Computed values

| crystal | space group | functional | result |
|---|---|---|---|
| Mn2FeCo2IrAl2 | P-4m2 | r2SCAN + spin-orbit coupling | Fe orbital moment for magnetization along the c axis 0.057 Bohr magnetons; mL(Fe) with spins along the a direction 0.042 Bohr magnetons |
| rhombohedral YSc2Fe9 | R-3m, rhombohedral | r2SCAN + spin-orbit coupling | Sc orbital moment for magnetization along the c axis -0.003 Bohr magnetons; mL(Sc) with spins along the a direction -0.002 Bohr magnetons |